With r2SCAN+rVV10, we obtain for tetragonal GaLa₅Te₄ (I4/m, no. 87) an elastic constant (C11) of 125 GPa, an elastic constant (C12) of 31.2 GPa, an elastic constant (C13) of 13.4 GPa, an elastic constant (C33) of 149 GPa, an elastic constant (C44) of 17.2 GPa and an elastic constant (C66) of 33.2 GPa.
Calculations on ZrNbNi12Sb2 (I4/mmm) with hybrid DFT (HSE06) yield a density of states within about 0.4 eV of the Fermi level of 0.372 states/eV per atom.
With DFT (r2SCAN), we obtain for Sr3HfV2O9 (P-3m1) a bulk modulus of 189 GPa.
With PET-OMat-S (machine-learned potential), we obtain for monoclinic Ni₃CaSb₂ (C2/m, no. 12) an energy of formation of -0.37 eV/atom.